Simulation summary

Ti2WSi6 (space group C222)
functional: SevenNet-0 (machine-learned potential)
cell volume V (18 atoms): 251.5 Å³
volume per atom: 13.97 Å³